DFT results

r²SCAN gives CaMn$_{4}$P$_{2}$ [Cmmm] a cell volume V of 227.5 Å³ and a number of formula units Z of 2.
PBE gives Sb2AsPF [C2/m] a cell volume V (Z = 4) of 486.1 Å³ and a volume per atom of 24.31 Å³.
PET-MAD-S 1.6 (machine-learned potential) gives Rb2GaF5 [P4/mmm] a cell volume V of 148.8 Å³, a number of atoms in the cell of 8 and a volume per atom of 18.60 Å³.
vdW-DF-cx predicts that Ca4LaO(BO3)3 [Cm] has a cell volume V (Z = 2) of 461.2 Å³.
HSE06 predicts that KTlCu$_{2}$BrCl$_{3}$ [P1] has a cell volume V (8 atoms) of 243.9 Å³ and a volume per atom of 30.49 Å³.
PBEsol predicts that UGa$_{2}$ [P6/mmm] (remark: doubtful: the cell's symmetry or starting geometry may have kept it from a lower structure) has a cell volume V of 53.98 Å³, a number of formula units Z of 1 and a volume per atom of 17.99 Å³.
LDA gives YScCu$_{2}$ [P4/mmm] a cell volume V of 70.31 Å³ and a number of atoms in the cell of 4.
r²SCAN predicts that Fe$_{5}$Ni$_{4}$ [I4/mmm] has a cell volume V (Z = 2) of 203.0 Å³ and a volume per atom of 11.28 Å³.
rigid-ion Morse (force field) predicts that silica [Fddd] has a cell volume V (48 atoms) of 661.9 Å³ and a volume per atom of 13.79 Å³.
rev-vdW-DF2 predicts that InHO [P-1] has a cell volume V (6 atoms) of 93.93 Å³.
r²SCAN predicts that KNaNb2O6 [Amm2] has a cell volume V (20 atoms) of 254.6 Å³.
LAK gives cubic nickel disulfide a cell volume V of 199.2 Å³ and a number of atoms in the cell of 12.
r2SCAN+rVV10 predicts that Rb$_{3}$LiTl$_{4}$Cl$_{8}$ [C2/m] has a cell volume V of 1013 Å³ and a number of formula units Z of 2.
revTPSS gives B2 NiGa a cell volume V of 23.60 Å³ and a number of atoms in the cell of 2.
rSCAN predicts that NbWMo$_{2}$ [Fm$\bar{3}$m] has a cell volume V (16 atoms) of 258.1 Å³.
r²SCAN gives TaNbC$_{2}$ [P$\bar{6}$m2] a cell volume V of 52.45 Å³ and a number of atoms in the cell of 4.
SevenNet-l3i5 (machine-learned potential) gives Pt$_{4}$Si$_{5}$Ge$_{3}$ [P$\bar{4}$3m] a cell volume V of 201.4 Å³ and a number of formula units Z of 1.
PBEsol gives NiHI [P63/mmc] a cell volume V of 102.7 Å³ and a number of atoms in the cell of 6.
PBEsol predicts that ZnAl$_{2}$HfN$_{4}$ [I$\bar{4}$2m] has a cell volume V of 188.8 Å³ and a number of atoms in the cell of 16.
PBE predicts that TiGeO$_{3}$ [C2/m] has a cell volume V (20 atoms) of 336.8 Å³.
HSE06 gives LiCu$_{3}$ZrS$_{4}$ [P$\bar{4}$3m] a cell volume V (9 atoms) of 179.5 Å³.
r²SCAN predicts that Li$_{2}$Ag$_{4}$As$_{2}$TeS$_{7}$ [Pm] has a cell volume V of 368.6 Å³ and a number of formula units Z of 1.
r2SCAN+rVV10 gives Cs2LaAuCl6 [Fm-3m] a cell volume V (Z = 4) of 1295 Å³.
r²SCAN gives ZnPdSe$_{2}$ [P4$_{2}$/mmc] a cell volume V (Z = 2) of 179.6 Å³.
r2SCAN-L gives ZrTiNi [P4/nmm] a cell volume V of 99.37 Å³ and a number of formula units Z of 2.
r2SCAN+rVV10 predicts that Ti$_{3}$Rh$_{3}$Si$_{2}$P [P$\bar{6}$] has a cell volume V (9 atoms) of 126.0 Å³.
HISS gives Ti$_{4}$TaCrB$_{4}$ [P3m1] (remark: doubtful) a cell volume V of 136.0 Å³ and a number of formula units Z of 1.
r²SCAN gives BaSr$_{2}$Sc$_{2}$O$_{6}$ [I4/mmm] a cell volume V of 347.2 Å³ and a number of formula units Z of 2.
PBEsol gives Ba3La4Se9 [R3] a cell volume V (hexagonal axes, 48 atoms) of 1668 Å³.
PBE predicts that KLiS [P6$_{3}$/mmc] has a cell volume V of 139.5 Å³, a number of formula units Z of 2 and a volume per atom of 23.25 Å³.
r²SCAN predicts that Mg$_{4}$Ta$_{3}$Au$_{5}$ [P4/mmm] has a cell volume V (Z = 1) of 212.3 Å³.
EAM (force field) predicts that AgCu4Al3 [P3m1] has a cell volume V of 116.8 Å³ and a number of atoms in the cell of 8.